Calculated properties

With r2SCAN, we obtain for Sn₂Te₅ (#12) a volume of the conventional unit cell of 467.0 Å³ and a number of atoms in the cell of 14. Calculations on BiSc₄Se₃ (#139) with SevenNet-0 (machine-learned potential) yield a volume of the conventional unit cell of 365.4 Å³ and a number of atoms in the cell of 16. Calculations on calcite-type ScBO₃ (#167) with PET-OMAD-S (machine-learned potential) yield a volume of the conventional unit cell (hexagonal axes, Z = 6) of 298.3 Å³. With r²SCAN+rVV10, we obtain for LiCeON (P4/nmm) a volume of the conventional unit cell (Z = 2) of 127.1 Å³ and a volume per atom of 15.89 Å³. Calculations on Fr3BeH5 (I4/mcm) with r2SCAN yield a volume of the conventional unit cell of 829.8 Å³ and a number of atoms in the cell of 36. With HSE06, we obtain for Ni₂LiNa₃K₂O₄ (#21) a volume of the conventional unit cell (24 atoms) of 375.2 Å³. Calculations on ZrCuBa₂N₃ (#123) with r2SCAN yield a volume of the conventional unit cell of 537.0 Å³ and a number of formula units Z of 4. With PET-OMAD-S (machine-learned potential), we obtain for beta′-ZnAg a volume of the conventional unit cell of 30.23 Å³ and a number of formula units Z of 1. With MACE-MPA-0 (machine-learned potential), we obtain for Ge₂SnO₄ (#12) a volume of the conventional unit cell of 207.6 Å³, a number of formula units Z of 2 and a volume per atom of 14.83 Å³. With PBE, we obtain for SiAs₂O₇ (#176) a volume of the conventional unit cell (Z = 2) of 268.9 Å³. Calculations on GdCeAs (#139) with r2SCAN yield a volume of the conventional unit cell (12 atoms) of 294.8 Å³ and a volume per atom of 24.57 Å³. With PBEsol, we obtain for Ag₅K₃F₈ (#38) a volume of the conventional unit cell (32 atoms) of 498.5 Å³ and a volume per atom of 15.58 Å³. With r²SCAN+rVV10, we obtain for Cu3Si (Fm-3m) a volume of the conventional unit cell of 185.1 Å³ and a number of formula units Z of 4. With r2SCAN, we obtain for VCsAsPS₇ (#1) a volume of the conventional unit cell (11 atoms) of 294.2 Å³ and a volume per atom of 26.75 Å³. With r2SCAN, we obtain for NbNaS₂ (#194) a volume of the conventional unit cell (Z = 2) of 143.0 Å³. With r²SCAN+rVV10, we obtain for Al₂Ni₂AgCu (#38) a volume of the conventional unit cell of 151.7 Å³ and a number of formula units Z of 2.